Computed values

crystal; symmetry; case; functional; remark; result
Ce2Te7O17Br2; P2/c, No. 13; -; r2SCAN; -; "electrons per atom (filled shells, Te 5p) 1.9; band centre from the valence band top (filled shells, Te 5p) -4.50 eV; electrons per atom (filled shells, Br 4p) 5.6; band centre from the valence band top (filled shells, Br 4p) -0.86 eV; electrons per atom (filled shells, O 2p) 4.9; band centre from the valence band top (filled shells, O 2p) -2.89 eV"
SrNiSeO6; P312; -; MACE-MPA-0+D3(BJ) (machine-learned potential); -; bulk modulus 111 GPa
Mg3Hg2Se5; I-4m2, No. 119; -; HSE06 + spin-orbit coupling; -; undoped Seebeck coefficient (900 K) -527 μV/K
RbAgCdCl4; P21/m; -; r2SCAN+rVV10; -; "energy above hull 84 meV/atom; cohesive energy 2.93 eV/atom; density 3.86 g/cm³"
Sc4ZrRh5; P4/mmm; (101) surface, 12.4 Å film; PBEsol; -; theoretical band gap 0.00 eV
single-layer SnSe2/TaSe2; -; -; r2SCAN+rVV10; -; "unrelaxed work of separation 0.258 J/m²; spacing 3.40 Å; work function of the contact 5.60 eV; change of vacuum level on adding the sheet -0.0450 eV"
Ga2AsSb(110)/PtCoO2 interface; -; -; r2SCAN; -; interface energy -1.57 J/m²
wurtzite ZnO; P63mc; Li on Zn's site next to S on O's site; HSE06; "Li_Zn probably holds its hole too weakly here; the host may rearrange around S_O(+2)"; binding energy (positive if they attract) (Li_Zn(-1) + S_O(+2) → Li_Zn–S_O(+1)) 1.76 eV
Cs2TcI4Br2; C2/m, No. 12; -; r2SCAN+rVV10; -; distance to the next valence band of its spin 0.15 eV
Cs4PbCd3Cl12; Im-3m, No. 229; -; r2SCAN+rVV10; -; volume 30.1 Å³/atom
GaCrRuO6; P42nm, No. 102; -; r2SCAN+U shifted to the HSE06 gap; -; "refractive index at long wavelengths 3.05; electronic permittivity 9.32; refractive index at 589 nm 4.00; birefringence at long wavelengths 0.086; birefringence at 589 nm 0.713; onset of direct absorption at 1 per μm 1.90 eV"
C16H20S2; C2221; -; r2SCAN+rVV10; -; theoretical band gap 1.89 eV
HfRhCuSn; F-43m; (111) surface, ending in half a plane of Sn over Rh; r2SCAN; -; work function 4.69 eV
Sr2PtGa3; P63/mmc; -; r2SCAN; -; "unscreened plasma energy of free electrons 3.58 eV; least unscreened plasma energy over polarisations 3.04 eV; lowest plasmon 12.59 eV; plasmonic quality −ε1/ε2 at 633 nm 0.19; sunlight absorbed by an opaque piece 44 %; daylight through a 10 nm film 31 %"
RbHg2I; Cmcm, No. 63; -; r2SCAN+rVV10 shifted to the HSE06 gap; -; "theoretical onset above band gap 0.65 eV; onset of direct absorption at 10 per μm 2.10 eV; direct absorption at 589 nm 11 per μm; efficiency of an ideal solar cell 0.5 μm thick by direct absorption 13.4 %"
La8NiAl2; C2/m; -; r2SCAN; -; volume 30.0 Å³/atom
V6FePd; Pm-3, No. 200; -; r2SCAN; -; bulk modulus 199 GPa
Tl3ZrSb3S8; R-3m, No. 166; -; r2SCAN+rVV10; "has imaginary modes; without LO-TO splitting"; highest zone-center phonon frequency 294 cm-1
Nb4AsP3; C2; +1.5% biaxial strain in the (001) plane, other dimensions held; r2SCAN+SOC; -; density of states within about 0.2 eV of the Fermi level 0.119 states/eV per atom
CoSi4; P3121; -; r2SCAN; -; "shear modulus 80.6 GPa; Young's modulus 201 GPa; Poisson ratio 0.25; density 4.17 g/cm³; hydrostatic bulk modulus 133 GPa; universal anisotropy index 0.16"
KIrS2; R3m; -; SOGGA11-X; without LO-TO splitting; highest zone-center phonon frequency 349 cm-1
D019 Fe3Ge; P63/mmc; -; r2SCAN; metallic, and in good metals electrons carry most of the heat; "electronic thermal conductivity by Wiedemann Franz at 300 K (PBEsol) 39 W/(m K); bulk over shear modulus 2.52; longitudinal sound speed 5.14 km/s; transverse sound speed 2.62 km/s; mean sound speed 2.93 km/s; Debye temperature 379 K; minimum lattice thermal conductivity 1.1 W/(m K)"
CrB-type HfAl; -; -; r2SCAN; -; "mean Bader charge (Hf) 0.90 e; mean Bader charge (Al) -0.90 e"
MgRh2Ir; Imm2, No. 44; -; r2SCAN; metallic, and in good metals electrons carry most of the heat; "bulk over shear modulus 2.13; longitudinal sound speed 5.43 km/s; transverse sound speed 2.92 km/s; mean sound speed 3.26 km/s; Debye temperature 401 K; minimum lattice thermal conductivity 1.1 W/(m K)"
NaCoF6; R-3m, No. 166; -; r2SCAN+U shifted to the HSE06 gap; -; "onset of direct absorption at 1 per μm 2.89 eV; theoretical onset above band gap 0.16 eV; onset of direct absorption at 10 per μm 3.19 eV; direct absorption at 589 nm 0.00 per μm; efficiency of an ideal solar cell 0.5 μm thick by direct absorption 5.6 %"
La3FeC4; C2/m, No. 12; -; r2SCAN; -; states at the Fermi level 0.31 per eV per atom
CaIn2GaSn; Cmcm, No. 63; recoil-free γ-ray resonance absorption by tin-119; r2SCAN; -; "isomer shift against CaSnO3 or SnO2 (Sn) 2.38 mm/s; quadrupole splitting (Sn) -1.23 mm/s; field gradient Vzz (Sn) 13.8 ×10²¹ V/m²; field gradient's asymmetry (Sn) 0.71"
BaSiP2; C2/c, No. 15; -; r2SCAN+rVV10; -; "elastic constant (C44) 33.7 GPa; elastic constant (C55) 33.8 GPa; elastic constant (C66) 50.0 GPa; elastic constant (C15) 0.2 GPa; elastic constant (C25) 0.3 GPa; elastic constant (C35) 0.1 GPa"
NiZn4; I4/m, No. 87; -; r2SCAN; -; "plasma frequency 6.34 eV; rms Fermi velocity 9.25 ×10⁵ m/s; resistivity times mean free path 12.2 ×10⁻¹⁶ Ω m²; lowest plasma frequency 6.22 eV; highest plasma frequency 6.56 eV; resistivity times mean free path along best axis 11.4 ×10⁻¹⁶ Ω m²"
HfTaGa6; P4/mmm, No. 123; -; r2SCAN; -; "mean Bader charge (Hf) 1.27 e; mean Bader charge (Ta) 0.71 e; mean Bader charge (Ga) -0.33 e"
MgSnN2; I-42d; electrons; HSE06 + spin-orbit coupling; -; "Seebeck coefficient at 600 K (doping 1e+18 per cm³) -372 μV/K; Seebeck coefficient at 600 K (doping 1e+19 per cm³) -186 μV/K; Seebeck coefficient at 600 K (doping 1e+20 per cm³) -59 μV/K"
Zn4BeS5; I-4m2; -; r2SCAN; -; electronic permittivity by r2SCAN 5.34